First-principles data

Within PBEsol+DMFT, orthorhombic Zr₂Pd (Fmmm) is found to have a Sommerfeld coefficient of 5.496 mJ/(mol K²).

rhombohedral Ta₂Nb₂C₃ (R3m) was studied in PBEsol+DMFT, where its Sommerfeld coefficient equals 5.726 mJ/(mol K²).

Within PBEsol+DMFT, trigonal TiCo₂As₂ (P3̄m1) (ε_[11̄00] = +1.5%, uniaxial) is found to have a Sommerfeld coefficient of 14.175 mJ/(mol K²).

tetragonal PtNi₄Al₅ (P4/m) (biaxial ε∥ = -2%, (001) plane) was studied in PBEsol+DMFT, where its Sommerfeld coefficient equals 9.42 mJ/(mol K²).

LaNi9In2 (P4/mbm) was studied in PBEsol+DMFT, where its Sommerfeld coefficient equals 59.56 mJ/(mol K²).

Within PBEsol+DMFT, orthorhombic Mg₄PdRh (Cmmm) is found to have a Sommerfeld coefficient of 6.282 mJ/(mol K²).

The (010) face of monoclinic TiAl₅ (C2/m) (12.8 Å slab) was studied in PBEsol+DMFT, where its Sommerfeld coefficient equals 8.688 mJ/(mol K²).

rhombohedral NbS₂ (R3̄m) was studied in PBEsol+DMFT, where its Sommerfeld coefficient equals 5.190 mJ/(mol K²). As measured, NbS2 (phase not stated) has a Sommerfeld coefficient of 10.71 mJ/(mol K²).

Within PBEsol+DMFT, NbCo2Ir (Fm-3m) is found to have a Sommerfeld coefficient of 129.28 mJ/(mol K²).

orthorhombic NbV₂As (Cmcm) was studied in PBEsol+DMFT, where its Sommerfeld coefficient equals 8.492 mJ/(mol K²).

Within PBEsol+DMFT, LaCoPtSi2 (P4/nmm) is found to have a Sommerfeld coefficient of 13.015 mJ/(mol K²).

Within PBEsol+DMFT, the (110) face of tetragonal Pt₂Ni₃ (I4/mmm) (7.6 Å slab) is found to have a Sommerfeld coefficient of 68.75 mJ/(mol K²).